Calculated properties

crystal & case & theory & lowest optical phonon at the zone centre (negative if imaginary) [cm⁻¹] \\
\hline
rhombohedral Sb & -1.5% isotropic strain within the (101̄0) plane & DFT-PBEsol & 75.82 \\